Simulation summary

## Be2NiFe (space group P4/mmm)
DFT-r2SCAN results
total spin moment per formula unit: 2.13 μB

## BeIr (space group P-6m2)
DFT-r2SCAN results
total spin moment per formula unit: 0.00 μB